## CdSc$_2$InN [P4/mmm]
MACE-MPA-0 (machine-learned potential) results
unit cell volume (Z = 1): 90.77 Å³

## RbAgBr2 [P-3m1]
PBE results
unit-cell volume (Z = 1): 130.0 Å³

## AgCuAl$_3$ [P2/m]
PBEsol results
conventional cell volume: 161.5 Å³
number of atoms in the cell: 10

## K$_2$TeI$_2$Br$_2$ [Fmmm]
AM05 results
volume of the unit cell (28 atoms): 1155 Å³

## In$_4$GaAlAs$_6$ [P3m1]
r2SCAN results
unit cell volume (12 atoms): 318.8 Å³

## Hf$_2$Ta$_3$Pt [R-3m]
PBEsol results
unit cell volume (hexagonal axes, Z = 3): 337.0 Å³

## Ba3Sn2O7 [I4/mmm]
PET-OMat-S (machine-learned potential) results
volume of the unit cell (Z = 2): 386.3 Å³
volume per atom: 16.09 Å³

## Ga3AlP3As [Cm]
LDA results
unit cell volume: 326.2 Å³
number of atoms in the cell: 16

## Ti2SnS5Te [P1]
rVV10 results
unit cell volume (9 atoms): 207.8 Å³

## Hg$_3$Cd$_8$WSe$_{12}$ [P1]
r²SCAN+rVV10 results
unit cell volume (24 atoms): 682.1 Å³

## Zn3Ga3Te2SeI3 [P31m]
r²SCAN+D3(BJ) results
conventional cell volume: 361.7 Å³
number of formula units Z: 1
volume per atom: 30.14 Å³

## BaIrZn$_3$ [I4mm]
PBEsol results
volume of the conventional unit cell (Z = 2): 209.7 Å³